{"formula": "ordered Mg0.5Cd0.5Se(010)", "sg": "Pmn2_1", "xc": "r2SCAN+rVV10", "surface semi-local DFT electron affinity (EA) [eV]": 4.38, "surface semilocal ionization energy [eV]": 6.30}